We ran PET-OMAD-S (machine-learned potential) on Zr4C3N (Pm-3m) and found that its unit cell volume is 99.72 Å³, its number of formula units Z is 1 and its volume per atom is 12.46 Å³. When Sr2SnSe5 (P21212, #18) is calculated with r2SCAN+D3, the unit cell volume (Z = 8) is 1725 Å³ and the volume per atom is 26.95 Å³.